Within PBEsol, cesium hexachloroplutonate(IV) (space group P-3m1) (+2.4% biaxial strain parallel to (11-20)) is found to have a lattice parameter along the a axis of 7.481 Å, a c of 6.174 Å, a crystal density of 4.086 g/cc, an average distance from each atom to its closest neighbor of 2.811 Å, a shortest Cs–X distance (X in the first shell) of 3.643 Å and a maximum distance from Cs to its first-shell neighbors of 3.827 Å. When unstrained Cs2PuCl6 (K2GeF6 type, P-3m1) is measured, a = 7.43, c = 6.03 Å (powder).

Ga substituting for Cd (site 3 of 3) in Cd7S4Se3 (space group R3) (1 in 14) was studied in r2SCAN, where its lattice parameter along the a axis equals 10.39 Å, its c equals 9.613 Å, its average distance from the dopant site to its 6 nearest neighbors equals 2.684 Å and its volumetric strain based on volume per atom equals -0.506 %.

A nanosheet of WReS4 was studied in r2SCAN (remark: doubtful), where its lattice parameter along the a axis equals 3.233 Å.

Within r2SCAN0, Heusler Pd2HfGa is found to have a lattice parameter along the a axis of 6.355 Å.

Within r2SCAN, YScAlN3 (space group P3m1) (+1.6% uniaxial strain along [1-100]) is found to have a lattice parameter along the a axis of 3.227 Å, a c of 7.746 Å, a crystal density of 4.878 g/cc, an average distance from each atom to its closest neighbor of 2.210 Å, a shortest Al–X distance (X in the first shell) of 2.133 Å and a maximum distance from Al to its first-shell neighbors of 2.231 Å.

Within r2SCAN+D3(BJ), C4H12F4O2Se2Sn2 (space group P-1) (P = 4 GPa) is found to have a lattice parameter along the a axis of 5.192 Å, a cell parameter along the b axis of 7.339 Å, a c of 7.405 Å, a crystal density of 3.665 g/cc, an average distance from each atom to its closest neighbor of 1.402 Å and a maximum distance from F to its first-shell neighbors of 2.340 Å.

Within r2SCAN, CdZr2Mo (space group P4/mmm) is found to have a lattice parameter along the a axis of 3.437 Å, a c of 6.878 Å, a crystal density of 7.987 g/cc and an average distance from each atom to its closest neighbor of 2.927 Å.

Within r2SCAN, Sn2Bi2Te5 (space group Cm) is found to have a lattice parameter along the a axis of 14.17 Å, a cell parameter along the b axis of 6.334 Å, a c of 10.01 Å, a crystal density of 6.724 g/cc, an average distance from each atom to its closest neighbor of 2.998 Å and a β (conventional cell) of 134.7 °.